DFT results

According to HSE06+D3, tetragonal CdIn<sub>2</sub>GeN<sub>4</sub> (No. 121) has a net magnetic moment per formula unit of 0.00 μB. According to r2SCAN+rVV10, Cs3AsBr3Cl3 (R3c) has a net magnetic moment per formula unit of 0.00 μB. At the SOGGA level, cubic Laves phase PuRu<sub>2</sub> shows a net magnetic moment per formula unit of 4.03 μB. At the optPBE-vdW level, TaCo6Ga (P4/mmm) (remark: another spin order may be lower) shows a net magnetic moment per formula unit of 4.84 μB.